| Formula | Symmetry | Case | Functional | Remark | Result |
|---|---|---|---|---|---|
| Mn4Ni5Si3 | Amm2 | - | r2SCAN | - | largest spin moment within a sphere 3.80 μB; best other order less best altermagnet -19 meV per magnetic atom |
| In₂NiMg₂ | Ibam | - | r2SCAN | - | states at the Fermi level per eV per atom of its element (Ni 3d) 0.45; states at the Fermi level per eV per atom of its element (In 5s) 0.11; states at the Fermi level per eV per atom of its element (In 5p) 0.58 |
| Sn₂ZrSc₃ | Cmmm | - | r2SCAN | - | states at Fermi level with spin-orbit coupling 0.57 per eV per atom |
| HgCu₂SiSeS₃ | Cm | holes | r2SCAN + SOC | The undoped crystal's own electrons and holes change the coefficient by 10 μV/K or more up to 10¹⁸ per cm³ at 600 K and up to 10¹⁹ at 900 K, and the second set's often at heavier doping and lower temperature too. Those values, of which some even have their sign reversed, hang on the gap, and on giving electrons and holes the same relaxation time. r2SCAN usually makes a gap too narrow. HSE06 gives these bands a gap of 1.39 eV | Seebeck coefficient at 300 K (doping 1e+18 per cm³) 590 μV/K; Seebeck coefficient at 300 K (doping 1e+19 per cm³) 395 μV/K; Seebeck coefficient at 300 K (doping 1e+20 per cm³) 225 μV/K; Seebeck coefficient at 300 K (doping 1e+21 per cm³) 107 μV/K |
| Ir₇Zr₄Ge₆ | Im-3m | - | r2SCAN | - | volume 16.1 Å³/atom |
| C₁₂H₂₆Br₂CaN₆O₈ | P-1 | - | r2SCAN+rVV10 | - | elastic constant (C24) -2.1 GPa; elastic constant (C25) -1.7 GPa; elastic constant (C26) 2.7 GPa; elastic constant (C34) -7.9 GPa; elastic constant (C35) -3.2 GPa; elastic constant (C36) 0.9 GPa |
| PtLaAs | I4₁md | ε_biax = +3% in the (110) plane, all other strains zero | PBEsol | - | lowest optical phonon at the zone centre (negative if imaginary) 39.18 cm⁻¹ |
| Zn₈Co₄Hf | I4/mmm | - | r2SCAN | - | volume 13.4 Å³/atom |
| amorphous AlSiHfOxNy (Al:Si:Hf = 82:12:6, O:N = 50:50) | - | - | r2SCAN+rVV10 | a learned potential made the glass | mean Born charge (Al) 2.71 e; mean Born charge (Hf) 4.31 e; mean Born charge (N) -2.41 e; mean Born charge (O) -2.07 e; mean Born charge (Si) 3.04 e |
| InGaZnO4 | P2/m | Li on Zn's site next to a vacancy of Ga, an ordered alloy | HSE06 | the host may rearrange around Li_Zn–v_Ga(-1); Li_Zn–v_Ga(-3) can rearrange into a lower defect; Li_Zn–v_Ga can rearrange into a lower defect | transition level above valence band (-1/-3) 2.07 eV; transition level below conduction band (-1/-3) 0.91 eV |
| BaNiC2 | Amm2 | electrons | HSE06 + SOC | - | highest power factor over relaxation time (300 K) 22 ×10¹⁰ W/(m K² s); highest power factor over relaxation time (600 K) 52 ×10¹⁰ W/(m K² s); highest power factor over relaxation time (900 K) 83 ×10¹⁰ W/(m K² s) |
| NaCuZrS3 | Cmcm | Ni on Zr's site | r2SCAN with HSE06 band edges | - | unpaired electrons (charge 0) 0.00; unpaired electrons (charge -1) 1; unpaired electrons (charge -2) 2 |
| TiSiC₂ | P3m1 | - | r2SCAN | - | lowest optical phonon at the zone centre (negative if imaginary) 207.9 cm⁻¹; mean lattice thermal conductivity at 300 K 101.0 W/(m K); lattice thermal conductivity across the c axis at 300 K 118.2 W/(m K); lattice thermal conductivity along the c axis at 300 K 66.78 W/(m K); mean lattice thermal conductivity at 300 K with a single isotope of each element 109.2 W/(m K) |
| InPt₄Cd₃ | I4/mmm | - | PBEsol | - | lowest optical phonon at the zone centre (negative if imaginary) 69.47 cm⁻¹ |
| SrBa₂SeO₆ | Fm-3m | F_{O} defect, at the allowed chemical potentials that minimize its formation energy | r2SCAN with HSE06 band edges | - | formation energy with Fermi level at valence band top (charge +1) -0.78 eV; formation energy with Fermi level at valence band top (charge 0) 2.20 eV; formation energy with Fermi level at valence band top (charge -1) 5.31 eV |
| Ga₄Au₂PtCa | R-3m | - | r2SCAN | - | plasma frequency 6.04 eV; rms Fermi velocity 8.98 ×10⁵ m/s; resistivity times mean free path 12.8 ×10⁻¹⁶ Ω m²; lowest plasma frequency 1.92 eV; highest plasma frequency 7.27 eV; resistivity times mean free path along best axis 9.07 ×10⁻¹⁶ Ω m² |